First-principles data

Within r2SCAN+rVV10, BiCa2F (P2_1/c) is found to have a c-axis hole effective mass of 0.30 m_e, a b-axis hole effective mass of 0.53 m_e and a hole effective mass perpendicular to the bc plane of 46 m_e.
Within r2SCAN+rVV10, SnCdCu2SeS3(100) (Cm) (remark: may be polar) is found to have a surface energy of 0.62 J m-2.
Li4NCl (R-3m) ((0001) biaxial strain, ε = -1%) was studied in PBEsol, where its volume equals 12.1 Å³/atom.
Zn17Th2 (R-3m) was studied in r2SCAN, where its rigidity modulus equals 67.4 GPa, its Young's modulus equals 166 GPa, its lateral contraction ratio ν equals 0.23, its volumetric mass density equals 8.63 g/cc, its incompressibility K equals 102 GPa and its universal elastic anisotropy (A_U) equals 0.01.
In experiments on unstrained AgInO2 (α, delafossite, R-3m), the band gap is 1.9 eV. delafossite silver indium oxide (R-3m) (+1.2% uniaxial strain parallel to [1-100]) was studied in GW (G₀W₀@r2SCAN), where its calculated band-gap energy equals 1.72 eV.
CaPtB2O6 (R-3) (T = 600 K) was studied in r2SCAN, where its median mean free path Λ of thermal energy carriers equals 26 nm, its median v_g (heat carriers) equals 3.3 km s⁻¹ and its median lifetime of heat-carrying phonons equals 7.1 ps.
Within PBEsol+DMFT at 600 K, Mn2SiB2 (Cmmm) (double counting: following, bands: pbesol, kelvin: 600) is found to have a relative DMFT spectral weight of the magnetic ions at the poorer gap edge (taken as 0 for no gap or a gap set by a wide band) of 0.00 %.
Within r2SCAN+rVV10, AlLaBaTe4 (P2_1/m) is found to have a splitting of the top two valence bands of 0.39 eV.
Within r2SCAN+U and HSE06, Mg3MnO8B2 (C2/m) is found to have a position of the strongest infrared absorption band of 1432 cm⁻¹, a maximum IR mode intensity of 2171 km/mol, a total integrated IR intensity of 11128 km/mol and a largest ω_LO among the polar modes of 1519 cm⁻¹.
Within r2SCAN, VNb7Gd8O32 (C2) is found to have a volume of 12.7 Å³/atom.
Pt4Y3Si2 (C2/m) was studied in r2SCAN, where its plasma energy equals 3.69 eV, its rms Fermi velocity ⟨v_F²⟩^(1/2) equals 4.82 ×10⁵ m/s, its resistivity–mean free path product (ρλ) equals 18.4 ×10⁻¹⁶ Ω m², its ω_p,min equals 2.80 eV, its maximum plasma energy ħω_p equals 4.80 eV and its ρλ along the most favorable axis equals 11.8 ×10⁻¹⁶ Ω m².
GaZn2AgS4(102) (I-42m) was studied in the study of adsorption in HSE06 (starting from r2SCAN's structures), where its oxygen adsorption energy calculated with the HSE06 hybrid functional equals 2.32 eV, its sulfur adsorption energy calculated with the HSE06 hybrid functional equals 0.81 eV and its difference in adsorption energies (O minus S) at the HSE06 level equals 1.51 eV.
Within r2SCAN, ScMgGa2 (P4/mmm) is found to have a mean atoms-in-molecules (AIM) basin volume for Sc of 12.2 Å3, a mean atoms-in-molecules (AIM) basin volume for Mg of 6.5 Å3 and a mean atoms-in-molecules (AIM) basin volume for Ga of 26.5 Å3.
Within r2SCAN, Ga3NiY2 (Cm) is found to have an interband contribution to ε_2 at 0.5 eV of 43, an interband contribution to ε_2 at 0.75 eV of 43, an interband contribution to ε_2 at 1 eV of 28, an interband contribution to ε_2 at 1.25 eV of 26, an interband contribution to ε_2 at 1.5 eV of 23 and an interband contribution to ε_2 at 2 eV of 18.
InS (indium monosulfide) (P-6m2) was studied in r2SCAN+rVV10 shifted to the HSE06 gap, where its refractive index for 589 nm light polarised normal to the c axis equals 2.71 and its refractive index n in the crystallographic c direction at λ = 589 nm equals 2.94.
ordered CdTe0.5Se0.5(10-10) (P3m1) (CdSe termination above CdTe, from the bulk band edges) was studied in r2SCAN+rVV10, where its surface electron affinity equals 4.88 eV.